Computed values

Task: estimate the HSE06 result for the (010) Rb<sub>2</sub>Ni(SeO<sub>4</sub>)<sub>2</sub>·6H<sub>2</sub>O surface [P2<sub>1</sub>/c, No. 14] (O termination above OH, from the bulk band edges).
Answer: surface ionization energy 7.7 eV

Q: What does r2SCAN give for the (110) surface of β-HfMo2O8 [C2/c]?
A: The surface ionization energy is 9.2 eV.

Task: estimate the HSE06 result for the (11-20) surface of SrGe7P12 [R-3] (ending in half a plane of SrGe over P, from the bulk band edges).
Answer: surface ionization energy 5.0 eV

Task: estimate the HSE06 result for the (100) Ba<sub>2</sub>ZnTeO<sub>6</sub> surface [Fm-3m, No. 225] (a half layer of Ba termination above O, from the bulk band edges).
Answer: surface ionization energy 5.0 eV

Task: estimate the HSE06 result for the (001) surface of BeCdSn2P4 [I-4] (ending in half a plane of P over CdSn, from the bulk band edges).
Answer: surface ionization energy 5.6 eV

Q: What does HSE06 give for the (103) surface of stannite Cu2MnSnSe4 [I-42m] (ending in half a plane of Cu over Se and Mn, from the bulk band edges)?
A: The surface ionization energy is 5.8 eV.

Q: What does r2SCAN give for a (10-1) slab of LuTa<sub>3</sub>O<sub>9</sub> (lutetium tantalum oxide) [P2<sub>1</sub>/m, No. 11] (Lu termination above 2 O, from the bulk band edges)?
A: The surface ionization energy is 6.5 eV.

Task: estimate the r2SCAN result for the (101) NaLa(CN<sub>2</sub>)<sub>2</sub> surface [I422, No. 97].
Answer: surface ionization energy 5.1 eV

Q: What does HSE06 give for the (110) surface of Ru2Ge3 [Pbcn] (ending in Ge over Ge and Ge, from the bulk band edges)?
A: The surface ionization energy is 4.5 eV.

Q: What does r2SCAN give for the (0001) InGeSe<sub>3</sub> surface [P-31m, No. 162]?
A: The surface ionization energy is 6.2 eV.

Task: estimate the r2SCAN result for the (001) Sn<sub>4</sub>(C<sub>2</sub>O<sub>4</sub>)(PO<sub>4</sub>)<sub>2</sub> surface [P2<sub>1</sub>/c, No. 14] (a half layer of Sn termination above O, from the bulk band edges).
Answer: surface ionization energy 6.0 eV

Task: estimate the PBEsol result for the (010) K<sub>2</sub>PbSSe surface [P2<sub>1</sub>/m, No. 11] (10.8-Å-thick slab).
Answer: surface ionization energy 4.1 eV

Q: What does r²SCAN+rVV10 give for the (31-42) surface of Ho7PtI12 [R-3] (ending in Ho over Ho5PtI12, from the bulk band edges) (remark: 4f levels left out)?
A: The surface ionization energy is 3.4 eV.

Task: estimate the HSE06 result for the (100) Ba<sub>3</sub>Zn<sub>6</sub>Si<sub>4</sub>TeO<sub>20</sub> surface [C2/m, No. 12] (2 O termination above O, from the bulk band edges).
Answer: surface ionization energy 8.3 eV

Task: estimate the r²SCAN+U result for the (110) surface of Sc3MoO7 [C2221] (ending in O over 2 O and 2 Sc, from the bulk band edges).
Answer: surface ionization energy 5.7 eV

Q: What does r²SCAN+rVV10 give for a (110) slab of Ba<sub>4</sub>TiP<sub>4</sub> (barium titanium phosphide) [P-43n, No. 218] (Ba (out of BaP) termination above P, Ba, Ba<sub>2</sub>TiP<sub>2</sub>, P, Ba, P, BaP, TiP, Ba, BaP and BaP, from the bulk band edges)?
A: The surface ionization energy is 2.6 eV.

Q: What does r²SCAN+rVV10 give for the (11-2) C<sub>3</sub>H<sub>5</sub>LiO<sub>4</sub> surface [P2<sub>1</sub>/c, No. 14] (H (out of Li<sub>2</sub>H<sub>5</sub>CO) termination above Li<sub>2</sub>H<sub>4</sub>CO (out of Li<sub>2</sub>H<sub>5</sub>CO) and HO<sub>3</sub>, from the bulk band edges)?
A: The surface ionization energy is 6.8 eV.

Q: What does TM give for a (11-20) slab of CaAuAs (calcium gold arsenide) [P6<sub>3</sub>mc, No. 186] (11.0-Å-thick slab)?
A: The surface ionization energy is 4.0 eV.

Q: What does HSE06 give for the (001) ordered GeTe<sub>0.5</sub>S<sub>0.5</sub> surface [P2<sub>1</sub>/m, No. 11] (Te termination above Ge, from the bulk band edges)?
A: The surface ionization energy is 4.8 eV.

Task: estimate the HSE06 result for the (01-12) delafossite AgAlO<sub>2</sub> surface [R-3m, No. 166] (O termination above AgAl, from the bulk band edges).
Answer: surface ionization energy 6.2 eV

Task: estimate the r2SCAN result for the (100) Al<sub>2</sub>SiO<sub>4</sub>F<sub>2</sub> surface [Pnma, No. 62] (a half layer of O<sub>2</sub>F<sub>4</sub> termination above 2 Al, from the bulk band edges).
Answer: surface ionization energy 10.6 eV

Task: estimate the r2SCAN result for the (110) surface of luzonite Ga3AlAs4 [P-43m] (ending in GaAlAs2 over Ga2As2, from the bulk band edges).
Answer: surface ionization energy 5.2 eV

Task: estimate the r²SCAN+rVV10 result for a (001) slab of CaPb<sub>4</sub>Se<sub>5</sub> (calcium lead selenide) [I4/m, No. 87].
Answer: surface ionization energy 4.8 eV

Q: What does HSE06 give for a (10-10) slab of MgZnMnF<sub>6</sub> (magnesium zinc manganese fluoride) [P-31c, No. 163] (a half layer of Mn<sub>2</sub>F<sub>4</sub> termination above MgZnF<sub>4</sub>, from the bulk band edges)?
A: The surface ionization energy is 7.1 eV.